Calculations on Na2Mn2S3 [C2/c] with r²SCAN yield a unit cell volume (56 atoms) of 1183 Å³. With r²SCAN, we obtain for CaSbN [P21/m] a unit cell volume (Z = 2) of 124.5 Å³. With GGA-PBEsol, we obtain for SiGeO4 [Cm] a unit cell volume of 394.6 Å³ and a number of formula units Z of 4. Calculations on ZrGe2SiO8 [Cmmm] with rigid-ion Morse (force field) yield a unit cell volume of 239.3 Å³, a number of atoms in the cell of 24 and a volume per atom of 9.971 Å³. Calculations on Ti2ScN [Cmmm] with r²SCAN yield a unit cell volume of 120.9 Å³, a number of atoms in the cell of 8 and a volume per atom of 15.12 Å³. Calculations on tetragonal pentamolybdenum trisilicide with revPBE+D3 yield a unit cell volume of 439.0 Å³, a number of formula units Z of 4 and a volume per atom of 13.72 Å³. With GGA-PBE, we obtain for MnCsTe2 [I-4m2] a unit cell volume of 303.4 Å³ and a number of formula units Z of 2. With PET-OMAD-S (machine-learned potential), we obtain for L12 InPt3 [Pm-3m] a unit cell volume (Z = 1) of 63.59 Å³. With r2SCAN-L, we obtain for Pd3WSe5 [R3] a unit cell volume (hexagonal axes, Z = 3) of 529.7 Å³. With r2SCANh, we obtain for Ag15CuTaP15N32 [I-4] a unit cell volume (128 atoms) of 1422 Å³. With r²SCAN, we obtain for PbPd2Tm2 [P4/mbm] a unit cell volume (Z = 2) of 215.1 Å³. With HISS, we obtain for HgGa4As4S [R3m] a unit cell volume (hexagonal axes, Z = 3) of 687.7 Å³ and a volume per atom of 22.92 Å³. Calculations on NbSn2Al3Ca3O14 [P321] with MACE-MPA-0 (machine-learned potential) yield a unit cell volume of 306.2 Å³ and a number of atoms in the cell of 23. With r2SCAN+rVV10, we obtain for TlCaP [P4/nmm] a unit cell volume of 158.9 Å³ and a number of atoms in the cell of 6. Calculations on Co3(C4O4)2(OH)2 [C2/m] with r²SCAN yield a unit cell volume (46 atoms) of 655.0 Å³. With r²SCAN, we obtain for AgLi4Cl5 [C2/m] a unit cell volume (Z = 2) of 357.6 Å³.